Computed values

We ran PET-OMAD-S (machine-learned potential) on rhombohedral ordered In₀.₅Ga₀.₅P₀.₇₅Sb₀.₂₅ (No. 160) (lattice fixed to that of In₂Ga₂As₃Sb) and found that its frequency of the lowest Γ-point optical mode (negative values denote imaginary frequencies) is 43.50 cm-1.

When cubic Co₇Ir (No. 225) is calculated with PBEsol, the resistivity ρ at 300 K is 14.0 μΩ cm.

When triclinic MnSc₄Zn (No. 2) is calculated with r2SCAN, the average Bader volume per Sc atom is 16.3 Å^3 and the average Bader volume per Zn atom is 31.3 Å^3.

We ran r2SCAN+rVV10 on tetragonal AuBi₂Ce (No. 129) and found that its second-order elastic constant C11 is 98.9 GPa, its second-order elastic constant C12 is 43.0 GPa, its second-order elastic constant C13 is 54.5 GPa, its second-order elastic constant C33 is 81.2 GPa, its second-order elastic constant C44 is 31.0 GPa and its second-order elastic constant C66 is 37.0 GPa.